Q: What does DFT (r2SCAN) give for wurtzite indium arsenide?
A: The unit-cell volume is 114.0 Å³ and the number of formula units Z is 2.

Q: What does MACE-MPA-0 (machine-learned potential) give for TaRuAgAl (space group F-43m)?
A: The cell volume (Z = 4) is 253.0 Å³ and the volume per atom is 15.81 Å³.

Task: estimate the optPBE-vdW result for Ta4RhGa (space group I422).
Answer: cell volume 207.2 Å³ and number of atoms in the cell 12

Task: estimate the hybrid DFT (HSE06) result for AgTlSe (space group Pnma).
Answer: cell volume V (12 atoms) 301.0 Å³

Q: What does DFT (r2SCAN) give for LaNiIn4 (space group Cmcm)?
A: The unit-cell volume (Z = 4) is 551.8 Å³.

Task: estimate the DFT (PBEsol) result for Ti2VPtN (space group P4/mmm).
Answer: unit cell volume (5 atoms) 64.31 Å³

Q: What does PET-OMat-S (machine-learned potential) give for beta-tin Si (space group I41/amd)?
A: The volume of the unit cell is 61.22 Å³ and the number of atoms in the cell is 4.

Q: What does r2SCAN+U give for CaAc3Mn4O12 (space group Amm2)?
A: The unit cell volume is 484.0 Å³, the number of atoms in the cell is 40 and the volume per atom is 12.10 Å³.

Task: estimate the DFT (r2SCAN) result for potassium pyrophosphate (space group C2).
Answer: unit cell volume (Z = 2) 449.3 Å³ and volume per atom 17.28 Å³

Task: estimate the PET-OMat-S (machine-learned potential) result for NbCo2Mo (space group P4mm).
Answer: conventional cell volume (4 atoms) 55.49 Å³ and volume per atom 13.87 Å³

Q: What does r2SCAN+rVV10 give for La3BiSe6 (space group Pnnm)?
A: The unit cell volume is 1120 Å³ and the number of formula units Z is 4.

Task: estimate the DFT (r2SCAN) result for Cs2K3OsO6 (space group C2/m).
Answer: unit-cell volume (24 atoms) 465.6 Å³

Task: estimate the vdW-DF2 result for InGa2As2Sb (space group Cm).
Answer: volume of the unit cell (24 atoms) 735.8 Å³

Task: estimate the PET-OMat-S (machine-learned potential) result for Ti6NiAl (space group Pm-3).
Answer: conventional cell volume 126.9 Å³ and number of atoms in the cell 8

Task: estimate the DFT (r2SCAN) result for In4NAs2Bi (space group P3m1).
Answer: cell volume 216.7 Å³, number of formula units Z 1 and volume per atom 27.09 Å³

Task: estimate the DFT (r2SCAN) result for LuHOSe (space group P21/m).
Answer: unit-cell volume 127.2 Å³ and number of formula units Z 2